DFT results

Cs2PdTl2 (I4/mmm) by optB86b-vdW -> total spin moment 0.00 μB per formula unit
monoclinic Na3Ni2SbO6 (C2/m) by r2SCAN+U -> total magnetic moment per formula unit 0.00 μB